Simulation summary

At the r²SCAN level, the titanium carbide Ti₄C (R3̄m) shows a titanium 3d density of states at the Fermi energy per eV per titanium atom of 0.92 and a carbon 2p density of states at the Fermi energy per eV per carbon atom of 0.069.

According to r2SCAN+rVV10, Ga₂AsP(100) [zincblende (110)]/BaHfN₂(001) has a W_sep of 0.44 J/m^2, a shortest nearest-neighbor distance across the interface of 3.40 Å and a potential step due to the interface dipole of 1.97 eV.

At the HSE level, MnPuO₄(OH)₂ (Cm) shows a calculated direct band gap of 1.91 eV.

According to r²SCAN, the tantalum manganese nickel antimonide TaMn₇Ni₈Sb₈ (F4̄3m) has a density of 8.06 g/cc, a formation energy ΔEcp relative to the most competing phases of -7 meV atom⁻¹, an E_coh of 4.05 eV/atom and a total DOS at the Fermi energy of 0.17 per eV per atom.

At the MACE-MPA-0 (machine-learned potential) level, W2Ru (Cmmm) shows a lowest q = 0 optical phonon frequency ν_opt (minus sign if imaginary) of 42.87 cm-1.

At the r²SCAN level, Mg₁₄ZrGa intermetallic (Amm2) shows a ratio of absorption cross-section to particle volume for a small sphere suspended in water at wavelengths of 400 to 700 nm of 9.7 μm²/μm³ and a ratio of absorption cross-section to particle volume for a small sphere suspended in water at wavelengths of 700 to 1350 nm of 2.4 μm²/μm³.

According to r2SCAN+rVV10, Cs3Tl3CuBr8 (C2/m) has an atomic volume of 41.1 Å^3/atom.

According to r2SCAN + spin-orbit coupling, the lithium bismuth iridium oxide Li₂BiIrO₆ (R3) has a MAE per unit volume of 18.8 MJ/m³, a magnetocrystalline anisotropy (MCA) of 13 meV per magnetic atom, an anisotropy field Ba of 220 T, a κ (magnetic hardness) of 22.67, a BH_max limit of 9 kJ/m³ and a spin-only magnetisation of 0.21 T.

At the r²SCAN level, an isolated Al impurity in LiMg₂Ga intermetallic (Fm3̄m) (remark: it replaces Ga) shows a solution energy referenced to the solute chemical potential at saturation of 0.12 eV, a volume change of 4.6 Å³ per solute atom and a strongest solute–vacancy binding energy among neighboring sites of -0.05 eV.

According to r²SCAN, Bi(SO₄)(OH) (P2₁/c) has an electron occupation of the 6s subshell per bismuth atom of 1.9, a centre of gravity of the occupied Bi 6s states with respect to the top of the valence band of -8.05 eV, an electron occupation of the 6p subshell per bismuth atom of 1.2, a centre of gravity of the occupied Bi 6p states with respect to the top of the valence band of -4.49 eV, an electron occupation of the 1s subshell per hydrogen atom of 0.3 and a centre of gravity of the occupied H 1s states with respect to the top of the valence band of -5.63 eV.

According to HSE06 + spin-orbit coupling, electrons in Cu2O (Pn-3m) has a maximum PF/τ at 300 K of 3.9 ×10¹⁰ W/(m K² s), a maximum PF/τ at 600 K of 11 ×10¹⁰ W/(m K² s) and a maximum PF/τ at 900 K of 26 ×10¹⁰ W/(m K² s).

According to r2SCAN+rVV10, Au₂O(SeO₃)₂ (Pba2) has a formation enthalpy of -0.51 eV/atom.

According to r²SCAN, the lanthanum platinum phosphide LaPtP (P6̄m2) has a phonon-induced electrical resistivity parallel to the basal plane at 300 K of 62.14 μΩ cm, a c-axis ρe-ph at 300 K of 82.74 μΩ cm, a λe-ph of 0.315 and an electron MFP at 300 K of 5.960 nm.

At the r²SCAN level, the hafnium zirconium rhodium silicide Hf₂ZrRh₄Si₄ (Immm) shows a DOS at EF with SOC of 0.47 per eV per atom and an atomization energy per atom with SOC of 6.28 eV/atom.

According to WC, HfTa₂Fe₃ intermetallic (P4/mmm) has a calculated energy gap of 0.00 eV.

At the r²SCAN level, the strontium palladium gallium germanide Sr₂Pd₃Ga₄Ge (P4̄m2) shows an electron occupation of the 4d subshell per palladium atom of 9.4, a barycentre of the filled part of the Pd 4d band referenced to the Fermi energy of -3.34 eV, an electron occupation of the 4s subshell per gallium atom of 1.3, a barycentre of the filled part of the Ga 4s band referenced to the Fermi energy of -6.32 eV, an electron occupation of the 4p subshell per gallium atom of 2.2 and a barycentre of the filled part of the Ga 4p band referenced to the Fermi energy of -2.86 eV.